According to optPBE-vdW, Ba₂LuPO₆ [Fm-3m, No. 225] (+0.8% biaxial strain in the (001) plane) has a lowest optical phonon at the zone centre (negative if imaginary) of 131.9 cm⁻¹. At the DFT-PBEsol level, rhombohedral perovskite lanthanum aluminate (+0.8% uniaxial strain along [0001]) shows a lowest optical phonon at the zone centre (negative if imaginary) of -29.78 cm⁻¹. At the DFT-HSE06 level, ScSb₂S₄Br [C2/m, No. 12] shows a lowest optical phonon at the zone centre (negative if imaginary) of 39.29 cm⁻¹. According to DFT (LDA), silver iodate [R3m, No. 160] has a lowest optical phonon at the zone centre (negative if imaginary) of -146.9 cm⁻¹. At the HISS level, TlScF6 [R-3] (at 10 GPa) shows a lowest optical phonon at the zone centre (negative if imaginary) of 60.43 cm⁻¹. At the DFT-PBEsol level, PTe [I4/mmm, No. 139] shows a lowest optical phonon at the zone centre (negative if imaginary) of 88.85 cm⁻¹. At the DFT-r2SCAN level, Mg₃Se₂Te [Imm2, No. 44] shows a lowest optical phonon at the zone centre (negative if imaginary) of 62.90 cm⁻¹. At the PET-OMat-S (machine-learned potential) level, ordered Ta₀.₅Nb₀.₅Al₃ [P4/mmm, No. 123] (on the lattice of TaNbW6) shows a lowest optical phonon at the zone centre (negative if imaginary) of -137.5 cm⁻¹. According to DFT-HSE06, TiPtAg [P4/nmm, No. 129] has a lowest optical phonon at the zone centre (negative if imaginary) of 75.83 cm⁻¹. At the DFT-r2SCAN level, silicon diselenide [I-42d, No. 122] shows a lowest optical phonon at the zone centre (negative if imaginary) of 71.56 cm⁻¹, a mean lattice thermal conductivity at 300 K of 6.796 W/(m K), a lattice thermal conductivity across the c axis at 300 K of 6.307 W/(m K), a lattice thermal conductivity along the c axis at 300 K of 7.774 W/(m K) and a mean lattice thermal conductivity at 300 K with a single isotope of each element of 7.134 W/(m K). At the PET-MAD-S 1.6 (machine-learned potential) level, In2PSb [R3m] shows a lowest optical phonon at the zone centre (negative if imaginary) of 30.37 cm⁻¹.